compound & space group & functional & remark & result \\
\hline
Sn$_{3}$GeS$_{4}$ & Pm & r²SCAN+rVV10 & - & elastic stiffness constant C$_{11}$ 37.9 GPa; elastic stiffness constant C$_{12}$ 34.8 GPa; elastic stiffness constant C$_{13}$ 16.5 GPa; elastic stiffness constant C$_{22}$ 87.0 GPa; elastic stiffness constant C$_{23}$ 16.2 GPa; elastic stiffness constant C$_{33}$ 52.1 GPa \\
MgInGaTe$_{4}$ & I-4 & r²SCAN+rVV10 & - & elastic stiffness constant C$_{16}$ 1.4 GPa \\
Gd$_{2}$WO$_{6}$ & P2/c & r2SCAN meta-GGA & - & elastic stiffness constant C$_{44}$ 80.1 GPa; elastic stiffness constant C$_{55}$ 80.5 GPa; elastic stiffness constant C$_{66}$ 58.9 GPa; elastic stiffness constant C$_{15}$ -6.3 GPa; elastic stiffness constant C$_{25}$ -10.5 GPa; elastic stiffness constant C$_{35}$ -23.6 GPa \\
NaLi$_{3}$CoTeO$_{6}$ & C2 & r²SCAN+U & - & elastic stiffness constant C$_{44}$ 39.3 GPa; elastic stiffness constant C$_{55}$ 46.8 GPa; elastic stiffness constant C$_{66}$ 66.7 GPa; elastic stiffness constant C$_{15}$ 15.0 GPa; elastic stiffness constant C$_{25}$ -14.7 GPa; elastic stiffness constant C$_{35}$ 0.1 GPa \\
Ba$_{3}$AlHO$_{4}$ & Pnma & r2SCAN meta-GGA & - & elastic stiffness constant C$_{44}$ 43.6 GPa; elastic stiffness constant C$_{55}$ 39.0 GPa; elastic stiffness constant C$_{66}$ 37.1 GPa \\
Ta$_{2}$Se$_{2}$S & P2$_{1}$/m & r2SCAN meta-GGA & - & elastic stiffness constant C$_{44}$ 68.6 GPa; elastic stiffness constant C$_{55}$ 56.2 GPa; elastic stiffness constant C$_{66}$ 47.1 GPa; elastic stiffness constant C$_{15}$ 13.9 GPa; elastic stiffness constant C$_{25}$ 11.0 GPa; elastic stiffness constant C$_{35}$ 23.7 GPa \\
NiIrSe$_{4}$ & P2/m & r²SCAN+rVV10 & - & elastic stiffness constant C$_{11}$ 75.4 GPa; elastic stiffness constant C$_{12}$ 32.1 GPa; elastic stiffness constant C$_{13}$ 41.7 GPa; elastic stiffness constant C$_{22}$ 176 GPa; elastic stiffness constant C$_{23}$ 56.7 GPa; elastic stiffness constant C$_{33}$ 183 GPa \\
La$_{4}$Pt$_{3}$Si & Pmm2 & r2SCAN meta-GGA & - & elastic stiffness constant C$_{44}$ 27.1 GPa; elastic stiffness constant C$_{55}$ 10.1 GPa; elastic stiffness constant C$_{66}$ 31.7 GPa \\
Au$_{3}$Zn$_{7}$ & C2/m & r2SCAN meta-GGA & - & elastic stiffness constant C$_{44}$ 31.2 GPa; elastic stiffness constant C$_{55}$ 21.3 GPa; elastic stiffness constant C$_{66}$ 34.2 GPa; elastic stiffness constant C$_{15}$ 7.7 GPa; elastic stiffness constant C$_{25}$ 9.8 GPa; elastic stiffness constant C$_{35}$ -7.4 GPa \\
Zn(N3)2 & C2 & r2SCAN meta-GGA & - & elastic stiffness constant C$_{46}$ 1.0 GPa \\
Y$_{2}$ZnGa$_{2}$ & C2/m & r2SCAN meta-GGA & - & elastic stiffness constant C$_{44}$ 70.5 GPa; elastic stiffness constant C$_{55}$ 51.5 GPa; elastic stiffness constant C$_{66}$ 60.2 GPa; elastic stiffness constant C$_{15}$ 1.8 GPa; elastic stiffness constant C$_{25}$ 5.1 GPa; elastic stiffness constant C$_{35}$ 2.4 GPa \\
SrIn$_{2}$Sn & P2$_{1}$/m & r2SCAN meta-GGA & - & elastic stiffness constant C$_{11}$ 40.0 GPa; elastic stiffness constant C$_{12}$ 33.1 GPa; elastic stiffness constant C$_{13}$ 25.4 GPa; elastic stiffness constant C$_{22}$ 51.6 GPa; elastic stiffness constant C$_{23}$ 32.2 GPa; elastic stiffness constant C$_{33}$ 61.7 GPa \\
TiTe3 & P21/m & r²SCAN+rVV10 & - & elastic stiffness constant C$_{44}$ 20.6 GPa; elastic stiffness constant C$_{55}$ 4.3 GPa; elastic stiffness constant C$_{66}$ 15.8 GPa; elastic stiffness constant C$_{15}$ 0.7 GPa; elastic stiffness constant C$_{25}$ -0.3 GPa; elastic stiffness constant C$_{35}$ 0.1 GPa \\
Sc$_{2}$PtSi$_{2}$ & C2/m & r2SCAN meta-GGA & - & elastic stiffness constant C$_{46}$ 17.9 GPa \\
orthorhombic TbPd2Ge & No. 62 & r2SCAN meta-GGA & - & elastic stiffness constant C$_{11}$ 173 GPa; elastic stiffness constant C$_{12}$ 104 GPa; elastic stiffness constant C$_{13}$ 103 GPa; elastic stiffness constant C$_{22}$ 215 GPa; elastic stiffness constant C$_{23}$ 92.1 GPa; elastic stiffness constant C$_{33}$ 170 GPa \\
Pt$_{3}$Ge$_{2}$ & Pnma & r2SCAN meta-GGA & - & elastic stiffness constant C$_{11}$ 264 GPa; elastic stiffness constant C$_{12}$ 182 GPa; elastic stiffness constant C$_{13}$ 135 GPa; elastic stiffness constant C$_{22}$ 314 GPa; elastic stiffness constant C$_{23}$ 148 GPa; elastic stiffness constant C$_{33}$ 213 GPa \\
C10H5FN2 & P-1 & r²SCAN+rVV10 & - & elastic stiffness constant C$_{44}$ 8.6 GPa; elastic stiffness constant C$_{55}$ 8.7 GPa; elastic stiffness constant C$_{66}$ 2.9 GPa; elastic stiffness constant C$_{14}$ 2.5 GPa; elastic stiffness constant C$_{15}$ -4.2 GPa; elastic stiffness constant C$_{16}$ 1.7 GPa \\
NbWB2 & Amm2 & r2SCAN meta-GGA & - & elastic stiffness constant C$_{11}$ 572 GPa; elastic stiffness constant C$_{12}$ 191 GPa; elastic stiffness constant C$_{13}$ 194 GPa; elastic stiffness constant C$_{22}$ 533 GPa; elastic stiffness constant C$_{23}$ 206 GPa; elastic stiffness constant C$_{33}$ 546 GPa \\
Mn$_{2}$Pt$_{9}$In & P4/mmm & r2SCAN meta-GGA & - & elastic stiffness constant C$_{11}$ 301 GPa; elastic stiffness constant C$_{12}$ 187 GPa; elastic stiffness constant C$_{13}$ 184 GPa; elastic stiffness constant C$_{33}$ 297 GPa; elastic stiffness constant C$_{44}$ 90.0 GPa; elastic stiffness constant C$_{66}$ 100 GPa \\
K$_{2}$MoOCl$_{5}$ & Pnma & r²SCAN+U+rVV10 & - & elastic stiffness constant C$_{11}$ 32.1 GPa; elastic stiffness constant C$_{12}$ 14.6 GPa; elastic stiffness constant C$_{13}$ 8.8 GPa; elastic stiffness constant C$_{22}$ 34.0 GPa; elastic stiffness constant C$_{23}$ 15.5 GPa; elastic stiffness constant C$_{33}$ 27.4 GPa \\
Cd3BeTe4 & I-42m & r²SCAN+rVV10 & - & elastic stiffness constant C$_{11}$ 62.5 GPa; elastic stiffness constant C$_{12}$ 38.8 GPa; elastic stiffness constant C$_{13}$ 38.9 GPa; elastic stiffness constant C$_{33}$ 60.8 GPa; elastic stiffness constant C$_{44}$ 24.2 GPa; elastic stiffness constant C$_{66}$ 24.8 GPa \\
hexagonal LaScCu4 & No. 191 & r2SCAN meta-GGA & - & elastic stiffness constant C$_{11}$ 142 GPa; elastic stiffness constant C$_{12}$ 85.1 GPa; elastic stiffness constant C$_{13}$ 58.6 GPa; elastic stiffness constant C$_{33}$ 105 GPa; elastic stiffness constant C$_{44}$ 13.3 GPa \\
Y$_{3}$Ru$_{2}$Ga & P4/mmm & r2SCAN meta-GGA & - & elastic stiffness constant C$_{11}$ 175 GPa; elastic stiffness constant C$_{12}$ 64.5 GPa; elastic stiffness constant C$_{13}$ 65.4 GPa; elastic stiffness constant C$_{33}$ 139 GPa; elastic stiffness constant C$_{44}$ 43.6 GPa; elastic stiffness constant C$_{66}$ 46.1 GPa \\
VNi$_{4}$Ge & C2/m & r2SCAN meta-GGA & - & elastic stiffness constant C$_{44}$ 83.8 GPa; elastic stiffness constant C$_{55}$ 49.1 GPa; elastic stiffness constant C$_{66}$ 93.3 GPa; elastic stiffness constant C$_{15}$ 36.8 GPa; elastic stiffness constant C$_{25}$ -32.4 GPa; elastic stiffness constant C$_{35}$ -8.0 GPa \\
Y$_{5}$Sc & Cm & r2SCAN meta-GGA & - & elastic stiffness constant C$_{44}$ 27.2 GPa; elastic stiffness constant C$_{55}$ 31.0 GPa; elastic stiffness constant C$_{66}$ 27.7 GPa; elastic stiffness constant C$_{15}$ -2.3 GPa; elastic stiffness constant C$_{25}$ 5.4 GPa; elastic stiffness constant C$_{35}$ 2.9 GPa \\
Li$_{3}$SbO$_{4}$ & P2/c & r2SCAN meta-GGA & - & elastic stiffness constant C$_{46}$ -25.7 GPa \\
HfTeSe$_{4}$ & P2/m & r²SCAN+rVV10 & - & elastic stiffness constant C$_{46}$ -5.5 GPa \\
Pt$_{2}$GeBi$_{3}$ & Pm & r²SCAN+rVV10 & - & elastic stiffness constant C$_{11}$ 124 GPa; elastic stiffness constant C$_{12}$ 96.8 GPa; elastic stiffness constant C$_{13}$ 73.0 GPa; elastic stiffness constant C$_{22}$ 123 GPa; elastic stiffness constant C$_{23}$ 65.3 GPa; elastic stiffness constant C$_{33}$ 186 GPa \\
La3IrAu & Cmcm & r2SCAN meta-GGA & elastically unstable & elastic stiffness constant C$_{44}$ -4.6 GPa; elastic stiffness constant C$_{55}$ 10.0 GPa; elastic stiffness constant C$_{66}$ 25.9 GPa \\
Ni2Pt3 & R-3m & r2SCAN meta-GGA & - & elastic stiffness constant C$_{11}$ 397 GPa; elastic stiffness constant C$_{12}$ 172 GPa; elastic stiffness constant C$_{13}$ 143 GPa; elastic stiffness constant C$_{33}$ 370 GPa; elastic stiffness constant C$_{44}$ 75.8 GPa; elastic stiffness constant C$_{14}$ -24.4 GPa \\
Pd3Te2Se6 & R-3 & r2SCAN meta-GGA & - & elastic stiffness constant C$_{15}$ -0.8 GPa \\
RhIrP & F-43m & r2SCAN meta-GGA & - & elastic stiffness constant C$_{11}$ 573 GPa; elastic stiffness constant C$_{12}$ 126 GPa; elastic stiffness constant C$_{44}$ 56.3 GPa \\